DFT results

With r²SCAN, we obtain for In$_5$Hf$_2$ (No. 127) an energy above the convex hull of 0.0 meV/atom, a cohesive energy E$_c$ of 3.78 eV atom⁻¹, a total density of states (TDOS) at E$_F$ of 0.46 per eV per atom, a bare Sommerfeld coefficient of 7.63 mJ/(mol K²), a crystal density of 9.50 g/cm³ and a ΔE$_f$ with SOC of -0.255 eV atom⁻¹.